DFT results

r2SCAN meta-GGA predicts that Sr6Nb2O11 (P1, triclinic) (remark: signs depend on the cell's orientation) has an electrons' part of the Pockels coefficient (r22) of -0.21 pm/V, an electrons' part of the Pockels coefficient (r21) of -0.06 pm/V, an electrons' part of the Pockels coefficient (r62) of -0.06 pm/V, an electrons' part of the Pockels coefficient (r32) of 0.20 pm/V, an electrons' part of the Pockels coefficient (r61) of -0.07 pm/V and an electrons' part of the Pockels coefficient (r43) of 0.20 pm/V. r2SCAN meta-GGA predicts that quadruple perovskite AgCu3V4O12 has a bulk modulus of 242 GPa. r2SCAN meta-GGA predicts that Ni5ZnSe (P4/mmm, tetragonal) (remark: metallic, and in good metals electrons carry most of the heat) has an electronic thermal conductivity by Wiedemann Franz at 300 K (PBEsol) of 27 W/(m K), a bulk over shear modulus of 2.50, a longitudinal sound speed of 5.54 km/s, a transverse sound speed of 2.83 km/s, a mean sound speed of 3.17 km/s, a Debye temperature of 412 K and a minimum lattice thermal conductivity of 1.2 W/(m K). r²SCAN with HSE06 band edges gives the F_O defect in alpha-SrSiO3 (Wyckoff site 8f, x = 0.22, y = 0.41, z = 0.38) a transition level above valence band (+1/-1) of 4.97 eV and a transition level below conduction band (+1/-1) of 1.45 eV. GFN1-xTB (tight binding) predicts that beta-Ga2O3 (C2/m) (-1.5% biaxial strain in the (010) plane) has an energy relative to the unstrained cell of 3.924 meV/atom and a mean in-plane stress, positive in tension of -3.839 GPa. r2SCAN meta-GGA predicts that La2ZnAl7 (P-4m2, tetragonal) has a field gradient Vzz (La) of 4.46 ×10²¹ V/m², a field gradient's asymmetry (La) of 0.20, a quadrupole coupling size (La) of 22.2 MHz, a highest NQR line (La) of 4.74 MHz, a field gradient Vzz (Zn) of -3.48 ×10²¹ V/m² and a field gradient's asymmetry (Zn) of 0.00. r²SCAN shifted to the HSE06 gap predicts that Ba2LaAg5O6 (C2/m, monoclinic) has a computed onset above band gap of 0.42 eV, an onset of direct absorption at 10 per μm of 2.65 eV, a direct absorption at 589 nm of 0.00 per μm and an efficiency of an ideal solar cell 0.5 μm thick by direct absorption of 10.8 %. r2SCAN meta-GGA predicts that Ta3NiRu2 (Cmmm, orthorhombic) has a states at the Fermi level per eV per atom of its element (Ta 5d) of 0.58, a states at the Fermi level per eV per atom of its element (Ni 3d) of 0.53 and a states at the Fermi level per eV per atom of its element (Ru 4d) of 0.34. r²SCAN + spin-orbit coupling predicts that Zn2P2O7 (C2, monoclinic) has a r2SCAN gap with the coupling of 4.62 eV. r²SCAN+rVV10 gives BaPb2MnSe4 (Cmcm) a formation energy of -1.13 eV/atom. r²SCAN+rVV10 gives NbNiSe5 (Cmcm, orthorhombic) a resistivity times mean free path along worst axis of 320 ×10⁻¹⁶ Ω m². r²SCAN+rVV10 predicts that orthorhombic BiNbO4(010)/SiO2(101) [P41212] has a shortest distance across of 1.60 Å. r²SCAN+rVV10 predicts that K3PoF (Pm-3m) has a mean Bader basin volume (K) of 21.6 Å³, a mean Bader basin volume (Po) of 65.2 Å³ and a mean Bader basin volume (F) of 17.2 Å³. HSE06 hybrid DFT gives the (110) surface of BaGaAlTe4 (P4/nbm) (ending in half a plane of Ba over Te, from the bulk band edges) a surface electron affinity of 2.54 eV. r²SCAN+U predicts that a (1 1 0)-oriented AcFeO3 surface (Pm-3m, cubic) has a surface energy of 1.22 J/m2. r²SCAN+rVV10 predicts that 413 MAX phase AlTi4N3(0001)/orthorhombic Bi2TeO6(110) has a shortest distance across of 1.91 Å and an interface dipole of -0.118 eV. HSE06 hybrid DFT gives the Si_B defect in Li4CaB10O16(OH)4 (Pnc2, orthorhombic) (2b site (0.5, 0, 0.97)) a transition level above valence band (+1/-1) of 4.64 eV and a transition level below conduction band (+1/-1) of 2.21 eV. r2SCAN meta-GGA predicts that the neutral V_Ba defect in BaCu8P4 (I4/m, tetragonal) (in the barium-rich limit) has a unrelaxed formation energy of 4.02 eV and a change of net moment of 0.0 μB. r2SCAN meta-GGA gives La3Ga (Pm-3m, cubic) a formation energy of -0.31 eV/atom. r²SCAN+rVV10 gives tetragonal MoSi2(001)/cubic BaS(100), lattice match 2 (remark: this method failed a lab check: work of separation) a work of separation of 0.714 J/m². r2SCAN meta-GGA gives TiNbMo2 (Fm-3m, cubic) a permittivity at 633 nm (ε1) of -2.4 and a permittivity at 633 nm (ε2) of 19. r²SCAN+rVV10 with HSE06 band edges predicts that trigonal SrGeTeO6(0001) contacted by face-centered cubic Au(111) (remark: this method failed a lab check: a barrier's change between two metals on one substrate) has an electron barrier of 3.89 eV and a hole barrier of 1.36 eV. r²SCAN+rVV10 predicts that K2NaHTe (P4/mmm, tetragonal) has an energy above hull of 46 meV/atom, a cohesive energy of 2.38 eV/atom, a density of 2.82 g/cm³ and a formation energy with spin-orbit coupling of -0.814 eV/atom. r²SCAN+rVV10 with dielectric-dependent hybrid r²SCAN band edges predicts that the cubic InP(110)/tetragonal CuGaTe2(110) interface has a valence offset (film less substrate) of -0.81 eV. r2SCAN meta-GGA gives ordered MgSn0.5Ge0.5P2 (I-4, tetragonal) a highest mode slope of 8.3 cm-1/GPa, a highest mode Gruneisen parameter of 1.46, a least Gruneisen parameter of modes from 50 cm-1 of -1.3 and a bulk modulus of 67 GPa. r2SCAN meta-GGA predicts that K3GeO3(NH2) (P-1, triclinic) has an electron mass (at 11° from [011]) of 0.42 m_e and an electron mass (across that direction) of 0.47 m_e. r²SCAN with HSE06 band edges gives the V_As defect in BeSiAsP (Cc, monoclinic) an emission width at 300 K (electron capture at charge +1) of 0.28 eV. r²SCAN+rVV10 with HSE06 band edges gives the HfSSe/In2Se3-tet vdW heterojunction an electron barrier from the lower sheet into the upper of -0.761 eV. r²SCAN + spin-orbit coupling gives Bi2Te3 (C2/m, monoclinic) (remark: The undoped crystal's own electrons and holes change the coefficient by 10 μV/K or more up to 10¹⁹ per cm³ at 300 K, up to 10²⁰ at 600 K and up to 10²⁰ at 900 K, and the second set's often at heavier doping and lower temperature too. Those values, of which some even have their sign reversed, hang on the gap, and on giving electrons and holes the same relaxation time. r2SCAN usually makes a gap too narrow. HSE06 gives these bands a gap of 0.13 eV) a undoped Seebeck coefficient (best conducting, 300 K) of -113 μV/K, a undoped Seebeck coefficient (best conducting, 600 K) of -107 μV/K, a undoped Seebeck coefficient (best conducting, 900 K) of -92 μV/K, a undoped Seebeck coefficient (second, 300 K) of -42 μV/K, a undoped Seebeck coefficient (second, 600 K) of 10 μV/K and a undoped Seebeck coefficient (second, 900 K) of 39 μV/K. r2SCAN meta-GGA gives Sc6AlBi2 (P-62m, hexagonal) a plasma frequency of 1.64 eV, a rms Fermi velocity of 1.85 ×10⁵ m/s, a resistivity times mean free path of 39.0 ×10⁻¹⁶ Ω m², a lowest plasma frequency of 1.41 eV, a highest plasma frequency of 2.02 eV and a resistivity times mean free path along best axis of 27.4 ×10⁻¹⁶ Ω m². r2SCAN meta-GGA gives HfZr9In2 (P4/mmm) a field gradient Vzz (Hf) of -10.5 ×10²¹ V/m², a field gradient's asymmetry (Hf) of 0.00, a quadrupole coupling size (Hf) of 855 MHz, a highest NQR line (Hf) of 183 MHz, a field gradient Vzz (In) of 2.58 ×10²¹ V/m² and a field gradient's asymmetry (In) of 0.00. r2SCAN meta-GGA gives RbCdCl2Br (P4/mmm, tetragonal) (+2% strain along the [001] axis, no transverse cell relaxation) a mean electron effective mass of 0.24 m_e.